Calculated properties

Cs5KAs2 [P-6m2] was studied in PET-OMat-S (machine-learned potential), where its unit cell volume (8 atoms) equals 392.2 Å³.
cubic Mg3SrO4 [Pm-3m, #221] was studied in DFT-PBEsol, where its unit cell volume equals 94.88 Å³ and its number of atoms in the cell equals 8.
Within DFT-PBEsol, orthorhombic VMoP2 [Imm2, #44] is found to have a unit cell volume of 109.1 Å³ and a number of formula units Z of 2.
tetragonal AlLa2CaO [P4/mmm, #123] was studied in DFT (r2SCAN), where its unit cell volume equals 122.9 Å³ and its number of atoms in the cell equals 5.
brownmillerite In2Sr2O5 [Ima2, #46] was studied in DFT (r2SCAN), where its unit cell volume equals 561.6 Å³ and its number of atoms in the cell equals 36.
Within DFT (r2SCAN), monoclinic Mo5Fe3N8 [C2/m, #12] is found to have a unit cell volume (Z = 2) of 313.9 Å³.
monoclinic HfCu2S2Se [C2/m, #12] was studied in DFT-PBEsol, where its unit cell volume equals 460.2 Å³, its number of formula units Z equals 4 and its volume per atom equals 19.17 Å³.
Within DFT (r2SCAN), SrTaO2N [Ima2] is found to have a unit cell volume (Z = 4) of 265.2 Å³.
monoclinic SbNO [Cc, #9] was studied in hybrid DFT (HSE06), where its unit cell volume (Z = 4) equals 250.7 Å³.
Within r2SCAN+rVV10, triclinic W2NaO4F5 [P1, #1] is found to have a unit cell volume of 170.0 Å³ and a number of atoms in the cell of 12.
Within MACE-MPA-0+D3(BJ) (machine-learned potential), Ba2GaTaN4 [P4mm] is found to have a unit cell volume (8 atoms) of 130.7 Å³ and a volume per atom of 16.34 Å³.
Within PET-OMAD-S (machine-learned potential), tetragonal GaPt5P [P4/mmm, #123] is found to have a unit cell volume (Z = 1) of 103.9 Å³.
Within SevenNet-0 (machine-learned potential), orthorhombic Zr6CdMg [Cmmm, #65] is found to have a unit cell volume (16 atoms) of 360.1 Å³.
Within r2SCAN+D3(BJ), rhombohedral GaBiSb2Te6 [R3m, #160] is found to have a unit cell volume (hexagonal axes) of 951.3 Å³ and a number of formula units Z of 3.
Within r2SCAN+U, monoclinic FeMg3O4 [C2/m, #12] is found to have a unit cell volume of 305.9 Å³ and a number of atoms in the cell of 32.
Te-I was studied in r2SCAN+D3(BJ), where its unit cell volume equals 101.5 Å³ and its number of atoms in the cell equals 3.